Task: estimate the r2SCAN+rVV10 result for CsRbCdBr4 (cesium rubidium cadmium bromide) in P21/m.
Answer: electron occupation of the 4p subshell per bromine atom 5.7 and normalized first moment of the occupied Br 4p projected density of states about the VBM -1.13 eV

Task: estimate the r2SCAN with HSE06 band edges result for a Li-on-Tb antisite defect (Li_Tb) in LiTbSe2 (lithium terbium selenide) in R-3m (in the growth limit that most favours this defect) (remark: further charges may be stable).
Answer: defect formation energy with E_F halfway between the VBM and CBM 0.14 eV

Q: What does DFT-r2SCAN give for Gd5Ru2 intermetallic in C2/c?
A: The electric field gradient V_zz at Ru is 5.41 ×10²¹ V/m², the Ru quadrupolar asymmetry parameter η_Q is 0.94, the magnitude of e²qQ/h at the Ru site is 60.1 MHz and the highest Ru NQR frequency is 16.1 MHz.

Q: What does r2SCAN and r2SCAN+rVV10 give for ordered Mg0.75Hg0.25Se in Pmn21 (remark: signs depend on the cell's orientation)?
A: The lattice-mediated part of the Pockels coefficient r33 is -1.22 pm/V, the lattice-mediated part of the Pockels coefficient r13 is 1.03 pm/V, the lattice-mediated part of the Pockels coefficient r51 is 0.68 pm/V, the lattice-mediated part of the Pockels coefficient r23 is 0.60 pm/V and the lattice-mediated part of the Pockels coefficient r42 is 0.49 pm/V.

Q: What does rev-vdW-DF2 give for Sn2WS4Se2 in P3m1?
A: The cell volume per atom is 22 Å³/atom.

Task: estimate the DFT-HSE06 result for a complex of a Lu-on-Hf substitution and a W-on-Hf substitution (Lu_Hf–W_Hf) in monoclinic HfO2.
Answer: donor level (1+/0) above E_v 3.04 eV, donor level (1+/0) below E_c 2.65 eV, acceptor level (0/1−) above E_v 3.71 eV, acceptor level (0/1−) below E_c 1.98 eV, double acceptor level (1−/2−) above E_v 5.26 eV and double acceptor level (1−/2−) below E_c 0.43 eV

Q: What does r2SCAN+rVV10 give for N3H9WS4 in Pnma?
A: The ⟨q_Bader⟩(W) is 1.81 e, the ⟨q_Bader⟩(N) is -0.90 e, the ⟨q_Bader⟩(H) is 0.47 e and the ⟨q_Bader⟩(S) is -0.84 e.

Task: estimate the G0W0 with spin-orbit coupling result for CaBi2O4 (calcium bismuth oxide) in P42/mbc.
Answer: computed bandgap energy 4.2 eV

Task: estimate the r2SCAN+rVV10 result for amorphous Hf58Si24La18 oxide (remark: a learned potential made the glass).
Answer: harmonic heat capacity at 500 K 0.382 J g⁻¹ K⁻¹ and harmonic heat capacity at 600 K 0.397 J g⁻¹ K⁻¹

Task: estimate the DFT-r2SCAN result for LiRh2O4 (lithium rhodium oxide) in P2/m.
Answer: maximum local magnetic moment 0.20 μ_B, saturation magnetisation μ_0M_s 0.00 T, magnitude of the spin polarization at the Fermi level 0.00 % and FM stabilisation energy against the most favourable competing order -6 meV per magnetic atom

Q: What does r2SCAN+D3(BJ) give for ordered CuBr1.5Cl0.5 in Pm (same cell size and shape as Ag2Br3Cl)?
A: The max. atomic spin moment m_s is 0.510 μ_B.

Q: What does DFT-r2SCAN give for double perovskite InSr2SbO6 (at T = 300 K)?
A: The third- to second-order force ratio F_3/F_2 in percent at classical thermal displacements is 15, the four-phonon scattering as a percentage of all scattering of heat-carrying phonons is 10 and the 100 × κ_C/(κ_P + κ_C) is 12.

Q: What does r2SCAN+rVV10 give for SrCaMnSe3 (strontium calcium manganese selenide) in Pnma?
A: The ΔE_hull is 69 meV/atom, the cohesive energy is 4.44 eV per atom and the theoretical density is 4.54 g/cc.

Q: What does DFT-r2SCAN give for CeBiPuO2 in I4mm?
A: The oxygen 2p density of states at the Fermi energy per eV per oxygen atom is 0.038.

Q: What does DFT-HSE06 give for NaInSb2 in P21?
A: The computed direct gap E_g^dir is 1.23 eV.

Q: What does DFT-r2SCAN give for MgSiO3 orthopyroxene?
A: The magnetic moment per atom is 0.0 μ_B/atom.